Simulation summary

compound & symmetry & system & method & remark & result & measured \\
\hline
rhombohedral Pb₃CdTe₄ & R3̄m, #166 & - & DFT (LDA) & - & calculated band gap 0.32 eV & - \\
tetragonal Ti₂RuGa₂ & P4/mbm, #127 & - & DFT-r2SCAN & - & shear modulus 99.3 GPa; Young's modulus 247 GPa; Poisson ratio 0.24; density 7.42 g/cm³; hydrostatic bulk modulus 159 GPa; universal anisotropy index 0.52 & - \\
triclinic Sr₃OsO₆ & P1̄, #2 & - & DFT-r2SCAN & - & elastic constant (C44) 65.3 GPa; elastic constant (C55) 50.3 GPa; elastic constant (C66) 52.8 GPa; elastic constant (C14) 10.9 GPa; elastic constant (C15) 8.6 GPa; elastic constant (C16) -18.8 GPa & - \\
tetragonal MnPa₂MoO₈ & I4̄m2, #119 & - & r2SCAN+U & - & volume 11.8 Å³ per atom & - \\
Cu2O & Pn-3m & - & DFT-r2SCAN & without LO-TO splitting & highest zone-center phonon 653 cm⁻¹ & highest zone-centre phonon 79 meV (Γ4- (Γ15-) mode) \\
orthorhombic YNi₂Zn & Pmma, #51 & shear strain of +3.6% between the [100] and [001] directions & DFT-PBEsol & - & density of states within about 0.2 eV of the Fermi level 0.701 states/eV per atom; energy relative to the unstrained cell 1.119 meV/atom; shear stress 0.732 GPa & - \\
tetragonal Ba₂ZrTiO₆ & P4mm, #99 & Zr-site Ta, 1 out of 4 & DFT-HSE06 & doubtful & net spin moment of the cell 0.250 μB; largest spin moment on one atom 0.042 μB & - \\
cubic La₂Np₂O₇ & Fd3̄m, #227 & - & r2SCAN shifted to the HSE06 gap & - & direct absorption at 589 nm 0.00 per μm; efficiency of an ideal solar cell 0.5 μm thick by direct absorption 8.6 % & - \\
beta-MoB₂ & R3̄m, #166 & pressure: 10 GPa & r2SCAN-L & - & density of states within about 0.2 eV of the Fermi level 0.314 states/eV per atom & - \\
R3̄m cesium oxide (0001) on R3̄c alumina (0001) & - & - & r2SCAN+rVV10 & - & work of separation 1.38 J/m²; shortest distance across 1.70 Å; interface dipole -0.909 eV & - \\
As in place of Si at the interface of CoSi2(110) on Si(110) & - & 0.8×10¹⁴ per cm² & DFT-r2SCAN & the contact is strongly strained; an idealized interface; this method failed its lab check & segregation energy (from the interior of Si) -0.56 eV; segregation energy (from the interior of CoSi2) -0.72 eV & - \\
orthorhombic Fe₆NiGa₂ & Immm, #71 & - & DFT-r2SCAN & - & magnetisation 1.76 T; spin polarisation at Fermi level -47 % & - \\